First-principles data

r²SCAN run on Y5Nb2O12 [C2/m] finished: isochoric heat capacity (50 K) = 48 J/(mol K), isochoric heat capacity (100 K) = 148 J/(mol K), isochoric heat capacity (200 K) = 300 J/(mol K), isochoric heat capacity (298 K) = 374 J/(mol K), isochoric heat capacity (600 K) = 445 J/(mol K), isochoric heat capacity (1000 K) = 462 J/(mol K)
r²SCAN run on TiFe6P4 [P-6m2] finished: energy above hull = 56 meV/atom, cohesive energy = 4.68 eV/atom, states at Fermi level = 0.24 per eV per atom, unenhanced Sommerfeld coefficient = 6.2 mJ/(mol K²), density = 6.58 g/cm³
r²SCAN run on Mg5Ir6Si [Immm] finished: energy above hull = 31 meV/atom, cohesive energy = 5.14 eV/atom, states at Fermi level = 0.39 per eV per atom, unenhanced Sommerfeld coefficient = 10.9 mJ/(mol K²), density = 12.62 g/cm³, formation energy with spin-orbit coupling = -0.447 eV/atom
r²SCAN run on CaPdAl2 [Pnma] finished: energy above hull = 14 meV/atom, cohesive energy = 4.03 eV/atom, states at Fermi level = 0.33 per eV per atom, unenhanced Sommerfeld coefficient = 3.08 mJ/(mol K²), density = 4.20 g/cm³